{"compound": "ordered InTe0.5Se0.5", "space_group": "Cm, monoclinic", "method": "r²SCAN+D3(BJ)", "average volume per atom [Å3/atom]": 33.0}
{"compound": "BaAgAuGeS4", "space_group": "C2", "system": "at 300 K", "method": "r²SCAN+rVV10", "frequency ω at which the normalized cumulative κL of 100 nm grains reaches 50% [cm-1]": 32, "frequency ω at which the normalized cumulative κL of 100 nm grains reaches 90% [cm-1]": 83}